DFT results

According to r²SCAN, Ti₂WRh₉ (R3m, rhombohedral) has a resistivity times mean free path along worst axis of 13.4 ×10⁻¹⁶ Ω m².
According to r²SCAN, TiCo₂ (P6₃/mmc, hexagonal) has a resistivity times mean free path along worst axis of 14.0 ×10⁻¹⁶ Ω m² and a spin polarisation of current of 49 %.
According to r²SCAN, LaCoGaN (P4/nmm, tetragonal) has a resistivity times mean free path along worst axis of 44.4 ×10⁻¹⁶ Ω m².
According to r²SCAN, YNi11Si (C2/m) has a resistivity times mean free path along worst axis of 17.6 ×10⁻¹⁶ Ω m² and a spin polarisation of current of 51 %.